At the r2SCAN+rVV10 level, trigonal V2S5 [P-3m1, trigonal] shows a cell volume (Z = 2) of 279.4 Å³.